r²SCAN predicts that V6AuSn [Amm2, no. 38] has a shear modulus G of 58.6 GPa, a Young's modulus of 154 GPa, a Poisson's ratio (μ) of 0.31, a density ρ of 8.49 g/cm3, an incompressibility K of 137 GPa and a universal anisotropic index of 0.93.